DFT results

compound  space group  theory  absolute value of the piezoelectric charge constant d33 along the c axis [pC/N]  maximum electromechanical coupling coefficient k_t² [%]  piezoelectric charge coefficient d33 along the direction of its maximum [pC/N]  highest longitudinal piezoelectric stress constant [C/m2]  largest transverse piezoelectric stress coefficient e31,f of a film clamped in plane [C/m2]  highest longitudinal piezoelectric g constant [mV m/N]
Rb4Nb3SbO12  R-3m  a symmetry test for piezoelectricity  0.0  0.0  0.0  0.00  0.00  0